Simulation summary

According to r²SCAN with HSE06 band edges, interstitial selenium (Seᵢ) in CuInZrSe₃ in Cmcm (remark: further charges may be stable) has a (0/2-) transition level above the valence band of 0.77 eV and a (0/2-) transition level below the conduction band of 0.02 eV. According to r²SCAN with HSE06 band edges, a nitrogen-for-oxygen substitution (N_O) in Sr₃MgPtO₆ in R-3c has a ZPL position for electron capture by a center of charge 0 of 2.37 eV, a Franck–Condon shift for electron capture at charge 0 of 0.78 eV, an average phonon energy ⟨ħω⟩ for electron trapping at a defect of charge 0 of 55 meV, a lower bound on the Huang–Rhys factor S for electron capture in charge state 0 of 14.2 and an emission peak energy for radiative electron capture in charge state 0 of 1.59 eV. At the r²SCAN with HSE06's shift level, amorphous (Sn₀.₇₄Hf₀.₂₆)O₂ (remark: a learned potential made the glass) shows a theoretical Tauc gap of 2.974 eV and an optical constant n at 633 nm of 2.068. According to r²SCAN, NaCaBe₂(BO₃)₂F in Cc has a maximum polar-mode LO frequency ω_LO of 1421 1/cm. At the r²SCAN level, Cu₂Au₃Zn₄ in Immm shows an atomic volume of 14.9 A^3/atom. According to r²SCAN, SrGaAl in P-6m2 has a first-neighbor distance r(Ga–Al) of 2.53 Å and a first-neighbor distance r(Sr–Ga) of 3.50 Å. According to r²SCAN, ScRuSn in Cmcm has a Drude plasma energy ħΩ_p of 3.85 eV, a √⟨v_F²⟩ of 4.60 ×10⁵ m/s, a ρ·λ of 16.2 ×10⁻¹⁶ Ω m², a minimum unscreened plasma frequency of 3.61 eV, a largest intraband plasma frequency of 4.10 eV and a best-axis ρλ of 15.1 ×10⁻¹⁶ Ω m². At the MACE-MPA-0 (machine-learned potential) level, Tl2TaCl2Br4 in C2/m (remark: without LO-TO splitting) shows a highest-frequency Γ mode without LO–TO splitting of 282 1/cm. According to r²SCAN, MnPt₅ in Cmmm (+1% equibiaxial strain in (010)) has a lowest optical phonon frequency at Γ (imaginary shown as negative) of 94.13 1/cm. Experimentally, Mn3Si (Fm-3m) has a formation enthalpy of -114 kJ/mol (298 K). At the r²SCAN-L level, Mn3Si in Pm-3n (remark: doubtful) shows an enthalpy of formation of -0.18 eV atom⁻¹. According to r²SCAN+D3(BJ), Cs₂TeO₄ in I4/mmm has a theoretical direct band gap of 2.471 eV. At the GGA-PBEsol level, ordered In₀.₅Al₀.₂₅Ga₀.₂₅Se in P1 (remark: doubtful) shows a static dielectric constant κ of 26.8. At the r²SCAN level, Nd₂Mn₃Sb₄S₁₂ in P-1 (remark: 4f levels left out) shows a distance to the convex hull of 10 meV/atom, a theoretical density of 4.68 g/cc, a total magnetic moment without the 4f contribution of 0.00 μB per formula unit and a formation energy with SOC of -1.021 eV atom⁻¹. According to r²SCAN with HSE06 band edges, Ni on Al's site in PKU-5 (Al4B6O15) (site 3a at 0 0 0) has a (1+/0) donor level above the valence band of 1.47 eV, a (1+/0) donor level below the conduction band of 6.30 eV, a (0/1-) acceptor level above the valence band of 2.49 eV, a (0/1-) acceptor level below the conduction band of 5.27 eV, a (1-/2-) double acceptor level above the valence band of 7.26 eV and a (1-/2-) double acceptor level below the conduction band of 0.50 eV. According to HSE06, La₃TcO₆(BO₃) in P6₃ has a largest absolute integrated magnetization in any Tc atomic sphere of 0.58 μ_B. According to HSE06, a cadmium–fluorine defect pair (Cd_Ga–Fᵢ) in wurtzite GaN in P6₃mc (remark: Cd_Ga–F_i can rearrange into a lower defect) has a (0/1-) acceptor level above the valence band of 0.95 eV, a (0/1-) acceptor level below the conduction band of 2.25 eV, a (1-/2-) double acceptor level above the valence band of 1.20 eV and a (1-/2-) double acceptor level below the conduction band of 2.00 eV. According to HSE06, the (100) surface of LaAg3Al in I4mm (6.4 Å film) (remark: doubtful: it includes the strain energy of another functional's geometry) has a surface energy σ of 0.95 J/m2. According to r²SCAN, Zr₅AgBi₃ in P6₃/mcm has an atomic volume of 22.6 A^3/atom. At the r²SCAN level, TlSiF₅ in Imm2 shows a distance to the convex hull of 38 meV/atom, a cohesive energy per atom of 4.61 eV atom⁻¹, a theoretical density of 4.21 g/cc and a formation energy with SOC of -2.985 eV atom⁻¹. At the HSE06 level, La4N2S3 in C2/c shows a theoretical E_g of 2.58 eV. According to r²SCAN, ZrNiAl₅ in P4/mmm has a number of 4d electrons per zirconium atom in filled states of 3.5, a Zr 4d-band center vs. E_F (occupied states) of -2.82 eV, a number of 3d electrons per nickel atom in filled states of 8.9, a Ni 3d-band center vs. E_F (occupied states) of -3.07 eV, a number of 3p electrons per aluminum atom in filled states of 2.2 and an Al 3p-band center vs. E_F (occupied states) of -4.05 eV. At the r²SCAN+rVV10 level, YScSb in I4/mmm shows a density of states at the Fermi energy of 0.85 per eV per atom. At the HSE06 level, chalcopyrite CdSiAs₂ ([001] axis strained uniaxially by -1%) shows an electron effective mass m* of 0.09 m_0. According to r²SCAN+rVV10, ordered In₀.₂₅Al₀.₇₅Te in P6₃mc (T/K = 600) has a median speed of the phonons responsible for heat conduction along the hardest heat-flow direction of 1.2 km/s and a median phonon lifetime (heat-carrying modes, minimum-κ direction) of 33 ps. At the r²SCAN level, ZrIr₂Zn in P4/mmm shows a Drude plasma energy ħΩ_p of 4.03 eV, a √⟨v_F²⟩ of 6.65 ×10⁵ m/s, a ρ·λ of 21.7 ×10⁻¹⁶ Ω m², a minimum unscreened plasma frequency of 3.82 eV, a largest intraband plasma frequency of 4.43 eV and a best-axis ρλ of 17.4 ×10⁻¹⁶ Ω m². At the r²SCAN+rVV10 level, a disordered solid solution of GeₓZn₁₋ₓSe (x = 0.75) in Pnma shows an enthalpy of formation of -0.27 eV atom⁻¹. According to r²SCAN, W₂Ru₃Ir₃ in Pm has a modulus of elasticity in shear of 220 GPa, a Young's modulus E of 549 GPa, a Poisson's ratio (μ) of 0.25, a theoretical density of 18.2 g/cc, a B of 362 GPa and a universal elastic anisotropy index of 0.06. According to r²SCAN, Ge_Ga at the TiN(111)/GaN(10-10) interface (3.03×10¹⁴ atoms/cm²) (remark: a nearly equal site gives another shift; a lone dopant may differ; an idealized interface; this method failed its lab check on Si and Ge) has a site energy when replacing gallium in the interior of GaN, with the main interface site taken as zero of 1.82 eV, a relative energy (Ga-site substitution in the 6th GaN atomic layer vs. main interfacial site) of 1.53 eV, an energy on the Ga site in the third GaN atomic layer relative to the main interface site of 0.82 eV, a relative energy (Ga site in the 2nd atomic layer of GaN vs. main interface site) of 0.00 eV, an energy change on moving the impurity from the main interface site to the Ga site in the first atomic layer of GaN of 0.14 eV and an energy change on moving the impurity from the main interface site to the Ti site in the first atomic layer of TiN of -0.01 eV. According to r²SCAN+rVV10, Cu2(OH)3Cl in P21/m (at 300 K) has a phonon frequency below which 50% of the heat is carried for a grain size of 100 nm of 75 1/cm and a phonon frequency below which 90% of the heat is carried for a grain size of 100 nm of 206 1/cm. According to r²SCAN, Mg₂HfSnO₆ in R3 has a frequency of the strongest IR mode of 422 1/cm, a maximum IR mode intensity of 1950 km/mol, a combined IR intensity of all vibrational modes of 8102 km/mol and a maximum polar-mode LO frequency ω_LO of 741 1/cm. According to r²SCAN with HSE06 band edges, a germanium vacancy (V_Ge) in BaGe₄O₉ in P321 (Wyckoff position 6g (0.15, 0.66, 0.59)) (remark: The perfect crystal gains by a distortion that a defect or a carrier set off in another calculation, so it is probably unstable at 0 K, and these numbers are for the undistorted form) has a (1+/0) donor level above the valence band of 2.22 eV, a (1+/0) donor level below the conduction band of 2.98 eV, a (0/1-) acceptor level above the valence band of 3.00 eV and a (0/1-) acceptor level below the conduction band of 2.20 eV. According to HSE06, a lithium–zinc defect pair (Li_Ga–Zn_Ga) in monoclinic Ga₂O₃ (remark: the host may rearrange around Li_Ga–Zn_Ga(+1); shallow levels aren't counted) has a most positive stable charge state of 1 e.